Compound	Symmetry	Method	Total magnetic moment per formula unit [μB]
Ca48HfAl17	P-1	r2SCAN meta-GGA	0.00
Cs$_{2}$Ni$_{3}$Ge$_{5}$	R-3m	r2SCAN+rVV10	0.00